Calculated properties

r2SCAN+rVV10 gives ordered SrZr0.75Ti0.25O3 (space group #2) a largest acousto-optic figure of merit for longitudinal sound of 0.64 10⁻¹⁵ s³/kg, a largest Brillouin figure n⁷p²/ρv of 35.0 10⁻⁹ m² s/kg, a change of the mean refractive index with pressure of -0.17 10⁻³ per GPa and a largest stress-optic coefficient of 5.24 per TPa.

r2SCAN+rVV10 predicts that GeNb2O6 (space group #9) has a largest acousto-optic figure of merit for longitudinal sound of 4.95 10⁻¹⁵ s³/kg, a largest Brillouin figure n⁷p²/ρv of 402.6 10⁻⁹ m² s/kg, a change of the mean refractive index with pressure of 6.80 10⁻³ per GPa and a largest stress-optic coefficient of 9.30 per TPa.

r2SCAN+rVV10 predicts that ordered Hg0.25Cd0.75Se (space group #215) has a largest acousto-optic figure of merit for longitudinal sound of 27.99 10⁻¹⁵ s³/kg, a largest Brillouin figure n⁷p²/ρv of 346.9 10⁻⁹ m² s/kg, a change of the mean refractive index with pressure of -14.95 10⁻³ per GPa and a largest stress-optic coefficient of 23.71 per TPa.